Q: What does HSE06+D3 give for HfPbO3 (space group No. 148)?
A: The total spin moment is 0.00 μB per formula unit.

Q: What does MVS give for Ti3VCr2N2 (space group P-3m1) (remark: doubtful; another spin order may be lower)?
A: The net magnetic moment is 4.98 μB/formula unit.

Task: estimate the vdW-DF-cx result for NiNb2Se6 (space group No. 164).
Answer: magnetic moment per formula unit 0.00 μB

Task: estimate the r2SCAN result for AuSbBr4 (space group No. 5).
Answer: net magnetic moment 0.00 μB per formula unit